{"compound": "Cu2HfSe3", "space_group": "C2/m, monoclinic", "system": "N at the Se position (N_Se), Wyckoff site 4i, x = 0.08, y = 0, z = 0.83", "method": "HSE06", "trap level E_t − E_v (0/−) [eV]": 0.04, "trap depth E_c − E_t (0/−) [eV]": 1.23}
{"compound": "HfNi2Ga in contact with Cd2SeTe(001)", "method": "r2SCAN", "interfacial energy γ [J/m²]": 0.59}
{"compound": "LiLuOS", "space_group": "P4/nmm, tetragonal", "method": "HSEsol", "computed lowest direct band-gap energy E_dir [eV]": 3.836}
{"compound": "Sr2Pt4GaSn3", "space_group": "P-4m2, tetragonal", "method": "r2SCAN", "theoretical density [g/cc]": 10.2}
{"compound": "YCu12", "space_group": "I4/mmm, tetragonal", "method": "r2SCAN", "stiffness matrix element C11 [GPa]": 240, "stiffness matrix element C12 [GPa]": 77.0, "stiffness matrix element C13 [GPa]": 99.2, "stiffness matrix element C33 [GPa]": 220, "stiffness matrix element C44 [GPa]": 42.6, "stiffness matrix element C66 [GPa]": 34.2}
{"compound": "CrFe5Ni6", "space_group": "C2/m, monoclinic", "system": "(100) surface plane, 18.2 Å thick", "method": "BEEF-vdW", "remark": "doubtful", "total magnetic moment per atom [Bohr magnetons per atom]": 1.11}
{"compound": "Li4FeP2", "space_group": "Immm, orthorhombic", "method": "LDA", "enthalpy of formation [eV/atom]": -0.22}
{"compound": "N3Cl", "space_group": "Cmc21, orthorhombic", "system": "P = 4 GPa", "method": "HSE06+BSE", "lowest direct exciton binding energy [eV]": 2.545, "E_X (lowest bright state) [eV]": 2.826}
{"compound": "LaSn3 in contact with diamond(100)", "method": "r2SCAN", "interfacial energy γ [J/m²]": 3.76}
{"compound": "YBiO4", "space_group": "P2/c, monoclinic", "system": "O self-interstitial (O_i)", "method": "r2SCAN with HSE06 band edges", "zero-phonon line (ZPL) for hole capture at q = 0 [eV]": 1.12, "reorganisation energy λ for hole capture by a centre of charge 0 [eV]": 0.56, "classical nonradiative hole-trapping barrier (defect charge 0 before capture) [eV]": 0.14, "emission peak energy for radiative hole capture in charge state 0 [eV]": 0.56}
{"compound": "YAuTe2", "space_group": "Cm", "method": "HSE06", "computed band gap [eV]": 0.60}
{"compound": "La4HfAs5", "space_group": "I4, tetragonal", "system": "Sn at the As position (Sn_As) (next to 2 Hf and 4 La), substitution level 1/15", "method": "r2SCAN", "density of states within about 0.4 eV of the Fermi energy [states/eV per atom]": 0.202}